First-principles data

Q: What does rVV10 give for MgVI4 (R-3m) (+2.4% uniaxial strain along [11-20])?
A: The cell volume per atom is 33.9 Å³ per atom.

Q: What does r2SCAN give for V2MnC (P63/mmc)?
A: The volumetric mass density is 5.84 g/cm3, the cohesive energy per atom is 5.39 eV/atom and the DOS at EF is 0.593 per eV per atom.

Task: estimate the r2SCAN result for L12 MgPt3.
Answer: volumetric mass density 16.72 g/cm3, energy relative to the most stable decomposition products -45 meV atom⁻¹, cohesive energy per atom 5.30 eV/atom and DOS at EF 0.95 per eV per atom

Q: What does r2SCAN give for Rh2NbIn (I4/mmm)?
A: The average interband contribution to Im(ε) in the 800–2500 nm range is 28.

Task: estimate the r2SCAN result for Li2PbTa2O7 (I4/mmm).
Answer: Pb 6s electron count per atom (filled states) 1.9, Pb 6s-band center vs. VBM (occupied states) -5.31 eV, Pb 6p electron count per atom (filled states) 0.8, Pb 6p-band center vs. VBM (occupied states) -3.30 eV, Ta 5d electron count per atom (filled states) 2.3 and Ta 5d-band center vs. VBM (occupied states) -3.95 eV

Q: What does LDA give for N-site As (site 1 of 6) in Ta3Nb4CN6 (P3m1) (16.7% As doping)?
A: The average DOS within approximately ±0.4 eV of the Fermi level is 0.297 states/eV per atom.

Task: estimate the r2SCAN+rVV10 with HSE06 band edges result for N on Te's site in YAgTe2 (P-421m).
Answer: (0/−) CTL above the VBM 0.02 eV and (0/−) CTL below the CBM 1.43 eV

Q: What does HSE06 give for MgBe2WN4 (I-42m)?
A: The theoretical direct band gap is 4.27 eV.

Task: estimate the HSE06+D3 result for β-HgCrO4.
Answer: theoretical energy gap 2.81 eV

Q: What does r2SCAN give for NiFeS4 (P21/c)?
A: The G is 101 GPa, the E is 235 GPa, the Poisson's ratio (μ) is 0.16, the volumetric mass density is 4.74 g/cm3, the inverse volume compressibility is 116 GPa and the universal anisotropy is 0.13.

Task: estimate the r2SCAN result for BeCdGe2P4 (I-4) (remark: signs depend on the cell's orientation).
Answer: second-order non-linear optical coefficient d14 -69.8 pm/V and second-order non-linear optical coefficient d31 -13.6 pm/V

Q: What does OFR2 give for C14 TiCr2 (P63/mmc)?
A: The orientation-averaged shear modulus G is 78.1 GPa, the Young's modulus of a randomly oriented polycrystal is 209 GPa, the polycrystalline Poisson's ratio ν is 0.338, the elastic constant C11 is 342 GPa, the elastic constant C12 is 152 GPa and the elastic constant C13 is 159 GPa.

Task: estimate the r2SCAN result for the (100) surface of FeSbTe (P21/c).
Answer: work function 4.68 eV

Task: estimate the r2SCAN + spin-orbit coupling result for free holes in AgMgRhF6 (P-31c) (remark: The holes are so heavy that they may hop rather than move in bands, which the calculation assumes).
Answer: (S²σ/τ)_max at T = 600 K 13 ×10¹⁰ W/(m K² s) and (S²σ/τ)_max at T = 900 K 12 ×10¹⁰ W/(m K² s)

Task: estimate the HSE06 + spin-orbit coupling result for free holes in MoS2 (P-6m2).
Answer: (S²σ/τ)_max at T = 300 K 6.0 ×10¹⁰ W/(m K² s), (S²σ/τ)_max at T = 600 K 20 ×10¹⁰ W/(m K² s) and (S²σ/τ)_max at T = 900 K 39 ×10¹⁰ W/(m K² s)

Q: What does r2SCAN+rVV10 give for P63/mmc Be(0001) on R-3c IrF3(0001) (remark: this method failed a lab check: work of separation)?
A: The ideal work of separation (W_sep) is 5.06 J m-2.

Q: What does HSE06+D3(BJ) give for C6Cl6 (P21/c)?
A: The theoretical Eg (direct) is 4.347 eV and the mh* (harmonic average over directions) is 1.502 m₀.

Task: estimate the r2SCAN result for the La2Si2O7 (31-1) surface (C2/m) (Si termination above LaO).
Answer: occupied surface-state energy referenced to the valence band top 0.63 eV and mean tensile surface stress (τ11 + τ22)/2 2.0 N/m

Task: estimate the r2SCAN result for SrGe3S4 (Pm).
Answer: compression modulus 40 GPa

Task: estimate the r2SCAN+rVV10 result for Na4PoSe (P4/mmm).
Answer: average Bader volume of Na 11.1 Å^3, average Bader volume of Po 73.2 Å^3 and average Bader volume of Se 59.2 Å^3

As measured, PaCl5 (C2/c) has a density of 3.74 g/cm³ (monoclinic) and a formation enthalpy of -1143 kJ/mol (298 K).
Q: What does r2SCAN+rVV10 give for PaCl5 (C2/c)?
A: The energy above the convex hull is 0.0 meV atom⁻¹, the cohesive energy per atom is 4.40 eV/atom, the volumetric mass density is 3.78 g/cm3 and the E_form (SOC) is -2.170 eV/atom.

Task: estimate the r2SCAN+rVV10 and r2SCAN result for AsSeS (P21).
Answer: C11 23.9 GPa, C12 8.3 GPa, C13 9.4 GPa, C22 19.4 GPa, C23 8.7 GPa and C33 21.4 GPa

Q: What does r2SCAN+rVV10 give for rhombohedral ScAlCO(01-12) with an orthorhombic InI(010) overlayer?
A: The ideal work of separation (W_sep) is 0.47 J m-2, the shortest film–substrate distance is 2.78 angstrom and the interface dipole is -0.19 eV.

Q: What does r2SCAN+rVV10 give for Ba2YAg5Se6 (C2/m) (at T = 300 K)?
A: The 50% quantile of the κL-weighted phonon frequency distribution for a 100 nm grain size is 34 cm⁻¹ and the 90% quantile of the κL-weighted phonon frequency distribution for a 100 nm grain size is 109 cm⁻¹.